IrPdSi2 (space group Pmc21) / r2SCAN meta-GGA / EPC constant λ: 0.385 / mean free path of electrons at 300 K: 6.505 nm
TiNbZn (space group Imm2), on the lattice of TiNbAl / GGA-PBEsol / EPC constant λ: 0.378 / mean free path of electrons at 300 K: 4.695 nm